First-principles data

Calculations on MgTiPd₂Ga₂ [P3̄m1] with DFT (r2SCAN) yield a volume-normalised absorption cross-section of a small spherical particle in water over 400–700 nm of 15 μm²/μm³ and a volume-normalised absorption cross-section of a small spherical particle in water over 700–1350 nm of 7.0 μm²/μm³.
Calculations on Nb₃Ru₄Al [Cmmm] with DFT (PBEsol) yield a lowest zone-center optical phonon frequency (negative if imaginary) of 60.87 cm⁻¹.
Calculations on TiWVC₃ [P3m1] with DFT (PBEsol) yield a volume of 10 Å^3/atom.
With DFT (LDA), we obtain for FeRh2Al [P4/mmm] (spins parallel) a volume of 13 Å^3/atom.
With DFT (r2SCAN), we obtain for ordered Ta₀.₅Nb₀.₅O₂ [P2/c] an ε″ (interband, 3 eV) of 3.9 and an ε″ (interband, 5 eV) of 5.6.
With DFT (r2SCAN), we obtain for Pd₃Au₄Zn₂ [Immm] a 4d-projected electron count per Pd site in the occupied bands of 9.5, a Pd 4d-band center vs. E_F (occupied states) of -2.48 eV, a 5d-projected electron count per Au site in the occupied bands of 9.8, an Au 5d-band center vs. E_F (occupied states) of -4.35 eV, a 3d-projected electron count per Zn site in the occupied bands of 10 and a Zn 3d-band center vs. E_F (occupied states) of -7.46 eV.
Calculations on N on S's site in MgZnS2 [P-4m2] (in the growth that favours it most) with r2SCAN with HSE06 band edges yield a charge-state +2 formation energy (E_F at the VB maximum) of 2.19 eV, a charge-state 0 formation energy (E_F at the VB maximum) of 2.78 eV and a charge-state -1 formation energy (E_F at the VB maximum) of 3.71 eV.
With DFT (r2SCAN), we obtain for BaSr₅Zn₆ [Cmmm] an elastic stiffness constant C11 of 51.9 GPa, an elastic stiffness constant C12 of 12.2 GPa, an elastic stiffness constant C13 of 16.4 GPa, an elastic stiffness constant C22 of 52.3 GPa, an elastic stiffness constant C23 of 16.6 GPa and an elastic stiffness constant C33 of 48.0 GPa.
With DFT (r2SCAN), we obtain for CaScSe₂ [P4/nmm] a compression modulus of 66 GPa.
With DFT (PBEsol), we obtain for SrAuZn₂Sn [I4mm] a near-Fermi-level density of states (DOS, window half-width ≈ 0.4 eV) of 0.366 states/eV per atom.
With r2SCAN+D4, we obtain for TiSe3 [P21/m] an energy cost of exfoliation per unit area (ΔE_exf) of 18.2 meV/Å^2 and an exfoliation energy excluding the vdW contribution of 5.69 meV/Å^2.
Calculations on YAg₅ [F4̄3m] with DFT (LDA) yield a calculated VBM–CBM gap of 0.0 eV.
Calculations on Pt4Co4Ga [I4/mmm] with MACE-MPA-0 (machine-learned potential) (remark: without LO-TO splitting) yield a maximum zone-center phonon frequency (no LO-TO splitting) of 218 cm⁻¹.
With DFT (PBEsol), we obtain for ordered In₀.₇₅Al₀.₂₅P₀.₂₅Sb₀.₇₅ [R3m] a compression modulus of 49 GPa.
With hybrid DFT (HSE06), we obtain for the (010) surface of LiMo3O4(PO4)3 [P-1] (ending in 2 O (out of 3 O) over O, O (out of 3 O) and 2 P, from the bulk band edges) a surface electron affinity χ of 7.1 eV.
Calculations on FeV₂(PO₄)₃ [P1̄] with r2SCAN+U yield a convex hull distance ΔE_hull of 21 meV/atom and a density of 3.39 g cm⁻³.